[PBEsol+D3(BJ)] CdAlAsSe in R3m: cell volume V (hexagonal axes, 12 atoms) = 292.5 Å³
[r2SCAN+U+rVV10] AgCuBr4 in C2/c: cell volume V (Z = 4) = 645.8 Å³, volume per atom = 26.91 Å³
[r²SCAN] ordered K0.5Na1.5CuAs in Pm: cell volume V = 180.8 Å³, number of atoms in the cell = 8
[r2SCAN+rVV10] In5P3Te3 in Pc: cell volume V (22 atoms) = 655.6 Å³
[GGA-PBE] LiBaNbO4 in P6_3: cell volume V (Z = 2) = 248.4 Å³
[GGA-PBEsol] Sc9CO8 in I4/mmm: cell volume V (Z = 2) = 393.5 Å³
[r²SCAN] BaZrAs2 in P63/mmc: cell volume V (8 atoms) = 214.5 Å³
[PET-OMAD-S (machine-learned potential)] ordered Hf0.25Ti0.25Zr0.5O2 in Immm: cell volume V = 288.3 Å³, number of atoms in the cell = 24, volume per atom = 12.01 Å³
[r²SCAN] W2MoGeSi5 in Cmmm: cell volume V (36 atoms) = 491.8 Å³, volume per atom = 13.66 Å³
[SCAN] PbCdSSe in P6_3mc: cell volume V (Z = 2) = 254.6 Å³
[AM05] Ta3Nb5AlGaGe2 in P1: cell volume V = 200.5 Å³, number of atoms in the cell = 12
[r²SCAN] La2SeF4 in R-3m: cell volume V (hexagonal axes, 21 atoms) = 353.6 Å³
[EAM (force field)] FeCoNi2 in P4/mmm: cell volume V = 44.59 Å³, number of formula units Z = 1
[r²SCAN] CdHgZn6Te3Se5 in Cm: cell volume V = 845.4 Å³, number of formula units Z = 2
[GGA-PBE] ThPtAu in P-6m2: cell volume V = 67.59 Å³, number of formula units Z = 1
[r²SCAN] CdHg2Zn3Te6 in Pmm2: cell volume V (Z = 1) = 382.3 Å³
[GGA-PBEsol] Nb2SiB2 in Pmmn: cell volume V (10 atoms) = 114.4 Å³, volume per atom = 11.44 Å³
[r2SCAN+D3(BJ)] ordered InGaTe1.5Se1.5 in Cm: cell volume V (20 atoms) = 576.2 Å³
[LAK] Cu2TlTe2 in I4/mmm: cell volume V = 273.0 Å³, number of formula units Z = 2, volume per atom = 27.30 Å³
[OFR2] InAl2 in R-3m: cell volume V (hexagonal axes, 9 atoms) = 204.7 Å³
[PET-MAD-S 1.6 (machine-learned potential)] SnAl2GeP4 in Fmm2: cell volume V = 684.9 Å³, number of atoms in the cell = 32
[PET-OMAD-S (machine-learned potential)] Tl2SnSTe2 in P3m1: cell volume V = 171.4 Å³, number of atoms in the cell = 6
[r2SCAN+U+rVV10] K3CuCl5 in I422: cell volume V (Z = 4) = 967.7 Å³
[r²SCAN] CuHfN2 in P3m1: cell volume V (Z = 1) = 46.87 Å³, volume per atom = 11.72 Å³
[r²SCAN] TiCd in P4/nmm: cell volume V = 75.24 Å³, number of atoms in the cell = 4, volume per atom = 18.81 Å³
[rigid-ion Morse (force field)] CoSnO3 in R-3: cell volume V (hexagonal axes, 30 atoms) = 344.7 Å³, volume per atom = 11.49 Å³
[rev-vdW-DF2] wurtzite-derived Zn3MoN4: cell volume V = 198.9 Å³, number of formula units Z = 2
[HISS] Sr2Ag2PAs in Amm2: cell volume V = 289.5 Å³, number of formula units Z = 2
[r²SCAN] CaSnF6 in Fm-3m: cell volume V = 602.3 Å³, number of formula units Z = 4
[r²SCAN] CsK2IrO4 in I4/mmm: cell volume V (Z = 2) = 316.5 Å³
[PET-OMAD-S (machine-learned potential)] ordered AlP0.5Sb0.5 in R3m: cell volume V (hexagonal axes) = 587.3 Å³, number of atoms in the cell = 24, volume per atom = 24.47 Å³
[MACE-MPA-0 (machine-learned potential)] Zr4N3 in R3m: cell volume V (hexagonal axes, Z = 3) = 295.2 Å³, volume per atom = 14.05 Å³